First-principles data

According to GGA-PBEsol, HgZnSeTe [Pmn21] has a unit cell volume of 223.1 Å³, a number of atoms in the cell of 8 and a volume per atom of 27.88 Å³.
At the HSE level, AlInCu2Te2Se2 [P1, triclinic] shows a volume of the unit cell of 209.0 Å³ and a number of atoms in the cell of 8.
According to GGA-PBE, antiperovskite Sc3InC [Pm-3m] has a cell volume (Z = 1) of 94.61 Å³.
At the HSE level, Mo2TaO6 [P42/mnm, tetragonal] shows a volume of the unit cell of 208.8 Å³ and a number of atoms in the cell of 18.
At the r²SCAN level, PbRbCsBrI3 [Imm2, orthorhombic] shows a cell volume V (14 atoms) of 706.4 Å³ and a volume per atom of 50.46 Å³.
At the r²SCAN level, Al2La2BaSi2 [Imm2, orthorhombic] shows a unit cell volume of 384.7 Å³ and a number of atoms in the cell of 14.
According to r2SCAN+SOC, Ba2Au [P-3m1] has a cell volume V of 151.5 Å³ and a number of formula units Z of 1.
According to r2SCAN+U, CoAcO3 [Pm-3m, cubic] has a cell volume V (5 atoms) of 60.40 Å³.